r2SCAN+rVV10 shifted to the HSE06 gap predicts that Rb2PdBi2 (Cmcm) has a theoretical offset of the absorption onset above the band gap of 0.22 eV, a direct absorption coefficient at 589 nm of 45 per μm and an ideal PCE at 0.5 μm absorber thickness (direct transitions only) of 22.8 %.